DFT results

r2SCAN meta-GGA run on güggenite (Cu2MgO3) finished: percent a-axis strain at 1% volumetric strain = 0.07, per cent change in b-axis length for a unit-cell volume change of 1 per cent = 0.39, per cent change in c-axis length for a unit-cell volume change of 1 per cent = 0.54
r2SCAN+rVV10 run on hexagonal LiPd(10-10)/fcc Cu(100) interface, fit 4 finished: shortest interatomic distance across the interface = 2.40 Å